La2SiBr2 in P21/m
functional: PBEsol
volume of the conventional unit cell (Z = 2): 277.9 Å³

ReRb2I6 in I4/m
functional: r2SCAN+rVV10
conventional cell volume (Z = 2): 712.1 Å³

L10 VIr in P4/mmm
functional: r2SCAN
unit cell volume: 27.30 Å³
number of atoms in the cell: 2
volume per atom: 13.65 Å³

CuRb5O3 in Immm
functional: r2SCAN+rVV10
cell volume V (18 atoms): 433.6 Å³

PuULi2N4 in I-4m2
functional: r2SCAN
volume of the conventional unit cell (Z = 2): 211.2 Å³

MoNb3N3 in Immm
functional: SevenNet-l3i5 (machine-learned potential)
cell volume: 165.8 Å³
number of formula units Z: 2

erlichmanite (OsS2)
functional: MACE-MPA-0 (machine-learned potential)
unit cell volume (Z = 4): 181.1 Å³

Ni2Mg3O6 in C2/m
functional: r2SCAN
cell volume: 208.6 Å³
number of formula units Z: 2

GaAlO3 in R32
functional: PET-OMAD-S+D3(BJ) (machine-learned potential)
unit cell volume (hexagonal axes): 270.2 Å³
number of formula units Z: 6
volume per atom: 9.008 Å³

Ti2Tb2O7 in Fd-3m
functional: r2SCAN+rVV10
unit-cell volume: 1029 Å³
number of atoms in the cell: 88
volume per atom: 11.69 Å³

Rh2CoTe4 in Fd-3m
functional: PBE
unit-cell volume: 1287 Å³
number of formula units Z: 8
volume per atom: 22.98 Å³

Cu3Au-type Ag3Au
functional: EAM (force field)
volume of the conventional unit cell (Z = 1): 67.25 Å³